Simulation summary

formula & space group & method & volume of the unit cell [Å³] & number of atoms in the cell \\
\hline
trigonal Gd$_2$CN$_2$O$_2$ & P$\bar{3}$m1, No. 164 & HSE06 & 101.9 & 7 \\